Calculated properties

According to r2SCAN meta-GGA, La2Pd4Zn3 (Cmce, #64) (remark: metallic, and in good metals electrons carry most of the heat) has a B/G ratio of 3.30, a longitudinal speed of sound of 3.98 km s⁻¹, a shear-wave speed c_s of 1.85 km s⁻¹, a mean sound speed of 2.08 km s⁻¹, a Debye temperature θ_D of 233 K and a κ_ph,min of 0.60 W/mK.